First-principles data

formula & symmetry & case & method & remark & result \\
\hline
InZnMn2 & P4/mmm, no. 123 & - & r2SCAN & - & Mn 3d partial density of states at the Fermi level per eV per Mn atom 0.45; Zn 3d partial density of states at the Fermi level per eV per Zn atom 0.009; In 5s partial density of states at the Fermi level per eV per In atom 0.051; In 5p partial density of states at the Fermi level per eV per In atom 0.32 \\
Al10WTi & P312, no. 149 & (0001) biaxial strain, ε = +1.5% & SCAN+rVV10 & - & DOS within ~0.4 eV of EF 0.361 states/eV per atom; DOS spin polarization near EF -28.76 % \\
Cu3N & Pm-3m & Zn on Cu's site & HSE06 & - & ε(+1/0) − Ev 0.85 eV; Ec − ε(+1/0) 0.02 eV \\
BaAg2ZnAl & Imm2 & - & r2SCAN & - & L* 85; color coordinate a* 2; color parameter b* 2; C* 3 \\
monoclinic CdSiO3 & - & - & mTASK & doubtful & reciprocal of the direction-averaged inverse hole effective mass 4.265 m_e \\
Ag(001) on YAlO3(100) (orthorhombic perovskite structure) & - & - & r²SCAN+rVV10 & this method failed a lab check: a work of adhesion's change between two substrates & work of separation (WoS) 0.96 J/m²; work of adhesion Wad (at most 2γ_metal) 0.96 J/m²; θc 105 deg \\
PuPa2Na2Se6 & C2/m, no. 12 & - & r²SCAN+rVV10 & - & volume per atom 28.5 Å³/atom \\
Au8Ir & I4/mmm, no. 139 & - & r2SCAN & - & L* 83; color coordinate a* 2; color parameter b* 6; C* 6 \\
Fe3Ir4Ga & P4/mmm & - & r2SCAN & - & volume per atom 13.6 Å³/atom \\
NaYB4H16 & Cmcm, no. 63 & electron transport & r²SCAN+SOC & - & maximum power factor per unit relaxation time (PF/τ) at 300 K 6.7 ×10¹⁰ W/(m K² s); maximum power factor per unit relaxation time (PF/τ) at 600 K 16 ×10¹⁰ W/(m K² s); maximum power factor per unit relaxation time (PF/τ) at 900 K 23 ×10¹⁰ W/(m K² s) \\
La3Ir2B2N3 & I4/mmm & - & r2SCAN & - & resistivity temperature coefficient α at 300 K 0.42 % per K; electrical resistivity at 77 K 4.7 μΩ·cm; 300 K resistivity of a 8 nm line along the most conductive of the three axes 58 μΩ·cm; electronic mean free path λ at T = 300 K weighted by contribution to the current 7.9 nm; Drude scattering time τ at 300 K 12 fs; Wiedemann–Franz estimate of κe at T = 300 K 19 W m⁻¹ K⁻¹ \\
Sr2RhGe & R3m & - & r²SCAN+rVV10 & - & ε2 at 0.5 eV excluding the intraband (Drude) term 46; ε2 at 0.75 eV excluding the intraband (Drude) term 18; ε2 at 1 eV excluding the intraband (Drude) term 11; ε2 at 1.25 eV excluding the intraband (Drude) term 12; ε2 at 1.5 eV excluding the intraband (Drude) term 9.1; ε2 at 2 eV excluding the intraband (Drude) term 5.6 \\
InNbTi2 & P4/mmm, no. 123 & - & r2SCAN & - & K 105 GPa \\
CsCl-type AlGd & Pm-3m, no. 221 & - & r2SCAN & - & total magnetic moment per atom 0.00 μB/atom \\
ReBa2H7 & Fmm2, no. 42 & - & r2SCAN & - & b-axis hole effective mass 3.3 m_e; hole effective mass along c 3.7 m_e; mh* along a 3.8 m_e \\
Li10N3Br & P-6m2, no. 187 & - & r2SCAN & signs depend on the cell's orientation & second-harmonic generation coefficient d22 -0.76 pm/V \\
Li5NCl2 & R-3m, no. 166 & - & HSE06 & - & computed bandgap 3.08 eV \\
CaSr2O3 & P-3m1, no. 164 & missing O atom (v_{O}), 2d position, fractional coordinates 1/3, 2/3, 0.85 & DD-RSH-CAM & further charges may be stable & ε(+2/+1) − Ev 3.22 eV; Ec − ε(+2/+1) 3.27 eV; ε(+1/0) − Ev 4.89 eV; Ec − ε(+1/0) 1.60 eV \\
Sn2BaS3 & P21/m, no. 11 & - & r²SCAN+rVV10 & - & aa component of the lattice thermal conductivity tensor at 300 K (BTE with r2SCAN force constants) 0.99 W m⁻¹ K⁻¹; κph(300 K) parallel to b from the Peierls–Boltzmann equation at the r²SCAN level 0.91 W m⁻¹ K⁻¹; lattice thermal conductivity κL in the c direction at 300 K from the phonon BTE with the r2SCAN functional 0.92 W m⁻¹ K⁻¹; phonon mean free path at which the normalized cumulative κL reaches 0.5 (BTE with r2SCAN, T = 300 K) 28.4 nm; isotopically pure average lattice thermal conductivity at 300 K (r2SCAN, BTE) 0.94 W m⁻¹ K⁻¹; relative weight of four-phonon processes in the scattering of heat-conducting phonons at 300 K (r2SCAN Boltzmann transport) 11.2 % \\
ordered Cd0.4Hg0.6Se & R3m, no. 160 & - & r2SCAN & - & D_calc 6.930 g/cm³; average nearest-neighbor distance 2.666 Å; lattice parameter a 4.362 Å; lattice parameter c 53.28 Å; mean Se-site bond distance (CN = 4) 2.669 Å \\
Y3Pd4In2 & C2/m & - & r2SCAN & - & elastic stiffness C46 7.4 GPa \\
In3AsS3 & Cm, no. 8 & - & r²SCAN+rVV10 & - & computed bandgap 1.33 eV \\
HfRu(110) [Pm-3m]/YScO3(100) [Pnma] interface & - & - & r²SCAN+rVV10 with HSE06 band edges & this method failed a lab check: a barrier's change between two metals on one substrate & n-type barrier height 2.16 eV; p-type barrier height 4.14 eV \\
Ta2O3(SeO3)2 & C2/m & - & r²SCAN+D4 & - & volume per atom 15.8 Å³/atom \\
Hf4IrAu & P4/mmm & 193Ir Mössbauer spectrum & r2SCAN & - & chemical isomer shift of Ir relative to iridium metal 1.36 mm/s \\
UCu2Ba2Te5 & C2/m, no. 12 & - & r²SCAN+rVV10 & - & ΔHf -1.20 eV per atom \\
LiNa3Cs2F6 & C2, no. 5 & - & r²SCAN+D3(BJ)-ATM & doubtful & reciprocal of the direction-averaged inverse hole effective mass 2.216 m_e \\
Ga2ZnRh4Fe & P4/mmm, no. 123 & - & r2SCAN & - & elastic stiffness C11 354 GPa; elastic stiffness C12 130 GPa; elastic stiffness C13 159 GPa; elastic stiffness C33 322 GPa; elastic stiffness C44 114 GPa; elastic stiffness C66 80.3 GPa \\
LaSrTeSe & R3m, no. 160 & - & r²SCAN+rVV10 & - & reflectance trough wavelength 530 nm; reflectivity at the dip 12 % \\
CoNi3Cu4 & Cmm2 & - & MACE-MPA-0 (machine-learned potential) & - & bulk elastic modulus 163 GPa \\
ordered Sn0.4Si0.6 & Imm2, no. 44 & under an applied pressure of 4.5 GPa & PET-OMAD-S (machine-learned potential) & - & lowest zone-center optical phonon frequency (negative if imaginary) 27.69 cm-1 \\
CuKTe & Cmcm, no. 63 & - & AM05 & - & computed bandgap 1.84 eV \\